DFT results

According to HSE06, H_i in double perovskite Ba2YSbO6 (space group No. 225) has a trap level E_t − E_v (+/-) of 4.08 eV and a trap depth E_c − E_t (+/-) of 1.64 eV.
According to HSE06, a nearest-neighbor Ge_Si–B_Si pair in alpha-quartz silicon dioxide (space group No. 154) has a binding energy of the complex (neutral defects, energy cost of separating the pair) of 0.10 eV.